DFT results

With DFT (r2SCAN), we obtain for the (110) facet of Ga2MgS4 in C2/c (terminated by S (out of GaS) over Ga (out of GaS), S (out of GaS), Ga (out of GaS) and S) a perpendicular relaxation of the outermost sulfur atoms away from the slab's central plane of -0.08 Å.
With hybrid DFT (HSE06), we obtain for CuY3O6 in P-1 a length of lattice vector a of 3.563 Å, a b of 5.380 Å, a c-axis length of 6.835 Å, a mass density of 5.528 g/cm^3, an average distance from each atom to its closest neighbor of 2.022 Å and a shortest interatomic distance d_min of 1.824 Å.
Calculations on AgPd2Mn in P4/mmm with DFT (r2SCAN) yield an average volume of manganese atoms by Bader partitioning of 11.0 Å^3, an average volume of palladium atoms by Bader partitioning of 17.3 Å^3 and an average volume of silver atoms by Bader partitioning of 16.1 Å^3.
With DFT (r2SCAN), we obtain for ZnAg2MgSc4 in R-3m an enthalpy of formation of -0.2 eV atom⁻¹.
With DFT-PBEsol, we obtain for Re2LaB2 in I4/mmm an enthalpy of formation of -0.1 eV atom⁻¹.
Calculations on the (01-15) facet of Al4Hf2C5 in R-3m (terminated by Al over 2 C) with DFT (r2SCAN) yield an average surface stress (fxx + fyy)/2 (positive in tension) of 1.1 N/m.
Calculations on a configurationally random alloy of ZnTe0.756Se0.244 in F-43m with hybrid DFT (HSE06) yield a calculated band gap of 2.2 eV.
Calculations on In2AuS3Cl in R-3m with DFT (r2SCAN) yield an electron DOS mass mde of 0.13 m0, an electron effective density of states (Nc) at room temperature of 1.2e+18 cm⁻³, an energy difference between the first and second conduction bands of 0.70 eV, a hole eff. mass of 1.2 m0, a density of states effective mass of holes of 9.0 m0 and a NV (300 K) of 6.8e+20 cm⁻³.
Calculations on a film of ScNi2Ga on 6H-SiC (0001) with r2SCAN with HSE06 band edges (remark: this method failed its lab check) yield an electron injection barrier of 0.87 eV and a hole injection barrier of 2.03 eV.
With DFT (LDA), we obtain for AuNi4Zr in F-43m a cell volume per atom of 12 Å3/atom.
With DFT-PBEsol, we obtain for GaHf2N in R3m a DOS within ~0.2 eV of EF of 0.349 states/eV per atom and an average electron speed at the Fermi level of 5.108 10⁵ m/s.
With DFT (r2SCAN), we obtain for Rb2HOCl in P21/m an electron effective mass of 0.44 m0.